Computed values

[DFT (r2SCAN)] monoclinic HfO2 (P21/c, monoclinic), S incorporated on the O sublattice complexed with C incorporated on the O sublattice (remark: the host may rearrange around C_O–S_O(+8); C_O–S_O(+8) may not be converged; the host may rearrange around C_O(+6); C_O(+6) may not be converged; a level of C_O–S_O may be missing): pair binding energy ((C_O-S_O)[8+] from C_O[6+] + S_O[2+], positive if bound) = -1.01 eV
[DFT (r2SCAN)] monoclinic ZrO2, interstitial F complexed with Sr incorporated on the Zr sublattice (remark: Sr_Zr–F_i(-1) can rearrange into a lower defect; the host may rearrange around Sr_Zr–F_i(-1); Sr_Zr–F_i can rearrange into a lower defect; the host may rearrange around Sr_Zr(0); F_i can rearrange into a lower defect): pair binding energy ((Sr_Zr-F_i)[1-] from Sr_Zr[0] + F_i[1-], positive if bound) = 2.17 eV
[DFT (r2SCAN)] monoclinic Ga2O3, interstitial Ga complexed with N incorporated on the O sublattice (remark: N_O–Ga_i(+4) may not be converged): pair binding energy ((N_O-Ga_i)[4+] from N_O[1+] + Ga_i[3+], positive if bound) = -0.63 eV